When a disordered solid solution of MgGe0.5Si0.5P2 (space group I-42d, tetragonal) is calculated with HSE06 hybrid DFT, the band gap from the valence band maximum to the conduction band edge near k = (0.1, 0, 1) is 2.30 eV.
We ran HSE06 hybrid DFT on a disordered solid solution of GeS0.208Se1.792 (space group Fdd2, orthorhombic) and found that its band gap from the valence band maximum to the conduction band edge near k = (0, 0, 0.29) is 2.58 eV and its Eg to the CB edge at the BZ-boundary k-point (0, 1, 0) is 2.70 eV.